Task: estimate the r²SCAN result for MgZr4Se8 [C2/m].
Answer: width of the hyperbolic region 0.78 eV and ⟨ε2^inter⟩ (800–2500 nm) 0.49

Task: estimate the r²SCAN result for Ca4Pt2Ag [R-3m].
Answer: width of the hyperbolic region 0.00 eV and ⟨ε2^inter⟩ (800–2500 nm) 32

Task: estimate the r²SCAN result for IrHf4Si [P4/mcc, no. 124].
Answer: width of the hyperbolic region 0.00 eV and ⟨ε2^inter⟩ (800–2500 nm) 43

Q: What does r²SCAN give for Zr4GeN2 [Cmcm, no. 63]?
A: The width of the hyperbolic region is 0.00 eV and the ⟨ε2^inter⟩ (800–2500 nm) is 38.

Task: estimate the r²SCAN result for Fe3Zn4 [I4/mmm].
Answer: width of the hyperbolic region 0.00 eV and ⟨ε2^inter⟩ (800–2500 nm) 34

Q: What does r²SCAN give for ZnRuLa2C [P4/mmm, no. 123]?
A: The width of the hyperbolic region is 0.00 eV and the ⟨ε2^inter⟩ (800–2500 nm) is 32.

Q: What does r²SCAN give for Ga5Rh [Cmcm, no. 63]?
A: The width of the hyperbolic region is 0.00 eV and the ⟨ε2^inter⟩ (800–2500 nm) is 36.

Task: estimate the r²SCAN result for Al3Au7La2 [P2/m, no. 10].
Answer: width of the hyperbolic region 0.00 eV and ⟨ε2^inter⟩ (800–2500 nm) 40

Task: estimate the r²SCAN result for SnRu2Sc3 [P4/mmm, no. 123].
Answer: width of the hyperbolic region 0.00 eV and ⟨ε2^inter⟩ (800–2500 nm) 26

Q: What does r²SCAN give for Zn17Er2 [R-3m, no. 166]?
A: The width of the hyperbolic region is 0.00 eV and the ⟨ε2^inter⟩ (800–2500 nm) is 50.

Q: What does r²SCAN give for AuRh3La2Ge4 [P-4m2, no. 115]?
A: The width of the hyperbolic region is 0.00 eV and the ⟨ε2^inter⟩ (800–2500 nm) is 39.

Task: estimate the r²SCAN result for Ba2Ag3InGa4 [P-4m2].
Answer: width of the hyperbolic region 0.00 eV and ⟨ε2^inter⟩ (800–2500 nm) 35